Calculated properties

Compound; Symmetry; Method; Result
Hf3Mo2Ga4; P63/mcm; r²SCAN; "conventional cell volume 303.5 Å³; number of formula units Z 2"
ScCuIn intermetallic; P63/mmc; PET-OMat-S (machine-learned potential); "cell volume 113.7 Å³; number of atoms in the cell 6"
tetragonal SrTiO3; -; PBEsol; "cell volume V 238.5 Å³; number of atoms in the cell 20"
FeCo3Si4 (iron cobalt silicide); R3; PBEsol; "unit-cell volume (hexagonal axes, Z = 3) 254.8 Å³; volume per atom 10.62 Å³"
Ba4Bi2Se (barium bismuth selenide); I4/mmm; HSE06; "volume of the unit cell 659.9 Å³; number of formula units Z 2"
CsTcF6 (cesium technetium fluoride); Fm-3m; MS1; cell volume V (Z = 4) 934.9 Å³
SnGeSb2TeSe4; Cm; PET-OMat-S (machine-learned potential); volume of the unit cell (18 atoms) 530.2 Å³
Li2TaVO6 (lithium tantalum vanadium oxide); R3; revPBE; unit cell volume (hexagonal axes, Z = 3) 320.5 Å³
La3CuSnSe7; P63; r²SCAN; volume of the unit cell (24 atoms) 640.4 Å³
W2MoSi6 (tungsten molybdenum silicide); C2/m; PBEsol; unit cell volume (Z = 2) 240.3 Å³
MoPAs; C2/m; OFR2; "volume of the unit cell (Z = 4) 187.3 Å³; volume per atom 15.61 Å³"
BaUNbO6 (barium uranium niobium oxide); P-31c; r²SCAN+U; volume of the conventional unit cell (18 atoms) 305.6 Å³